DFT results

scandium aluminate in R3c, no. 161
functional: DFT (PBE)
volume of the conventional unit cell (hexagonal axes): 301.3 Å³
number of formula units Z: 6

AgIr$_{2}$O$_{6}$Sc in C2/m, no. 12
functional: DFT (r2SCAN)
volume of the conventional unit cell: 1885 Å³
number of atoms in the cell: 160

NpPdTe in P6$_{3}$/mmc, no. 194
functional: DFT (PBE)
unit cell volume: 141.2 Å³
number of formula units Z: 2
volume per atom: 23.53 Å³

Hf$_{2}$NNb in Cmmm, no. 65
functional: MACE-MPA-0 (machine-learned potential)
volume of the unit cell (Z = 2): 131.5 Å³
volume per atom: 16.44 Å³

Ti3Mo5 in C2/m
functional: r2SCAN+D3(BJ)-ATM
conventional cell volume (Z = 2): 249.6 Å³

ringwoodite (magnesium orthosilicate)
functional: DFT (r2SCAN)
volume of the unit cell (56 atoms): 522.0 Å³

Al$_{2}$InLuO$_{6}$ in R3, no. 146
functional: SevenNet-l3i5 (machine-learned potential)
conventional cell volume (hexagonal axes, Z = 3): 313.7 Å³

Ca$_{6}$FNSn$_{2}$ in Fm-3m, no. 225
functional: BEEF-vdW
volume of the unit cell (40 atoms): 971.0 Å³

Mo$_{2}$O$_{6}$V in P4$_{2}$/mnm, no. 136
functional: DFT (r2SCAN)
volume of the unit cell: 191.0 Å³
number of atoms in the cell: 18

NiAg2CuSn4 in C2/m
functional: hybrid DFT (HSE06)
unit cell volume (Z = 2): 327.1 Å³

HfN$_{4}$Ti$_{2}$Zr in Pmmm, no. 47
functional: SevenNet-l3i5 (machine-learned potential)
unit cell volume: 87.60 Å³
number of formula units Z: 1

CoNiSe$_{4}$ in P2/m, no. 10
functional: PET-OMat-S (machine-learned potential)
cell volume (6 atoms): 106.3 Å³